DFT results

Ge₅P₆Si [Cm]
functional: PET-OMat-S+D3(BJ) (machine-learned potential)
unit cell volume (Z = 2): 463.6 Å³

Ag₅Sr [F4̄3m]
functional: PET-OMAD-S (machine-learned potential)
unit cell volume (Z = 4): 480.1 Å³
volume per atom: 20.00 Å³

purple plague (AuAl₂)
functional: PET-MAD-S 1.6 (machine-learned potential)
cell volume V (12 atoms): 219.1 Å³

InNbO₃ [R3m]
functional: HSE
conventional cell volume (hexagonal axes, Z = 3): 206.0 Å³
volume per atom: 13.73 Å³

SbSc₂Sn [R3̄m]
functional: r²SCAN
cell volume V (hexagonal axes): 305.6 Å³
number of formula units Z: 3
volume per atom: 25.47 Å³

Li₂Mg₂O₅Pb₂ [P3̄m1]
functional: SCAN
unit cell volume (Z = 1): 129.1 Å³
volume per atom: 11.74 Å³

IrMoTiW [F4̄3m]
functional: rMS-RPBEl
unit cell volume: 243.1 Å³
number of formula units Z: 4

CoPt2IrTe6 [P-1]
functional: r2SCAN+rVV10
volume of the unit cell (Z = 2): 453.0 Å³
volume per atom: 22.65 Å³

AgAl [P2/m]
functional: HSE
cell volume V: 100.4 Å³
number of atoms in the cell: 6

RuTeTi [F4̄3m]
functional: r²SCAN
unit cell volume (12 atoms): 227.3 Å³

Cu₆LiO₈ [P1̄]
functional: r²SCAN
cell volume V (15 atoms): 156.9 Å³

ilmenite-type MnNiO₃ [R3̄]
functional: r2SCAN+U
unit cell volume (hexagonal axes, 30 atoms): 284.1 Å³
volume per atom: 9.470 Å³

Cu2SiSe2S [Cmc21]
functional: PET-OMAD-S (machine-learned potential)
cell volume V (Z = 4): 457.0 Å³
volume per atom: 19.04 Å³

C₆H₁₆Cu₂F₄N₂O₆P₂ [P2₁/c]
functional: r2SCAN+rVV10
cell volume V (Z = 2): 690.8 Å³
volume per atom: 9.090 Å³

Al₄C₄Ti [P3̄m1]
functional: r²SCAN
unit cell volume: 199.8 Å³
number of atoms in the cell: 18

CdF₆Hf [P4/mmm]
functional: GGA-PBEsol
unit cell volume (8 atoms): 156.9 Å³
volume per atom: 19.61 Å³